{"compound": "Ga", "space_group": "Cmcm", "method": "DFT-r2SCAN", "constant-volume heat capacity at 50 K [J/(mol K)]": 13.4, "constant-volume heat capacity at 100 K [J/(mol K)]": 20.4, "constant-volume heat capacity at 200 K [J/(mol K)]": 23.6, "constant-volume heat capacity at 298 K [J/(mol K)]": 24.3, "constant-volume heat capacity at 600 K [J/(mol K)]": 24.8, "constant-volume heat capacity at 1000 K [J/(mol K)]": 24.9, "experimental value": "Ga (orthorhombic, Cmce): heat capacity = 26 J/(mol K) (273 to 297 K)"}
{"compound": "Al5MnSc", "space_group": "P4/mmm", "method": "DFT-r2SCAN", "E above hull [meV/atom]": 64, "cohesive energy (E_coh) [eV per atom]": 3.93, "DOS(EF) [per eV per atom]": 0.41, "γ_bare [mJ/(mol K²)]": 6.72, "crystallographic density Dx [g/cm3]": 3.29}
{"compound": "η2-CuAl", "space_group": "C2/m", "method": "DFT-r2SCAN", "S_vib(50 K) [J/(mol K)]": 3.0, "S_vib(100 K) [J/(mol K)]": 14.4, "S_vib(200 K) [J/(mol K)]": 37.8, "S_vib(298 K) [J/(mol K)]": 55.0, "S_vib(600 K) [J/(mol K)]": 88.2, "S_vib(1000 K) [J/(mol K)]": 113.2}
{"compound": "ZnCu2SiSe4", "space_group": "I-4", "method": "DFT-r2SCAN", "constant-volume heat capacity at 50 K [J/(mol K)]": 64.8, "constant-volume heat capacity at 100 K [J/(mol K)]": 125.6, "constant-volume heat capacity at 200 K [J/(mol K)]": 171.2, "constant-volume heat capacity at 298 K [J/(mol K)]": 185.6, "constant-volume heat capacity at 600 K [J/(mol K)]": 196.0, "constant-volume heat capacity at 1000 K [J/(mol K)]": 198.4}
{"compound": "MnZrSb", "space_group": "P4/nmm", "method": "PBEsol+DMFT", "electronic specific heat coefficient [mJ/(mol K²)]": 6.351}
{"compound": "GaHfPd2", "space_group": "Fm-3m", "method": "DFT-r2SCAN", "E above hull [meV/atom]": 36, "cohesive energy (E_coh) [eV per atom]": 5.09, "DOS(EF) [per eV per atom]": 0.53, "γ_bare [mJ/(mol K²)]": 5.04, "crystallographic density Dx [g/cm3]": 11.82, "ΔHf (incl. SOC) [eV per atom]": -0.740}
{"compound": "Pt2Co3", "space_group": "P-3m1", "method": "PBEsol+DMFT", "electronic specific heat coefficient [mJ/(mol K²)]": 88.40}
{"compound": "BiSiSe3", "space_group": "R-3", "method": "r2SCAN+rVV10", "density ρ at T = 300 K [g/cm3]": 5.68, "bulk modulus without zero-point or thermal effects [GPa]": 23, "K(T = 0 K) [GPa]": 23, "K(T = 300 K) [GPa]": 21, "Cp(300 K) [J/(mol K)]": 116.5, "specific heat c at T = 300 K [kJ/(kg K)]": 0.245}